Calculations on Lu2HgO4 [C2/m] with r²SCAN yield a ΔH_f of -2.85 eV per atom.
Calculations on Ni2AlO2(BO3) [Pbam] with r²SCAN+U yield a magnetic moment of 0.00 μ_B/atom.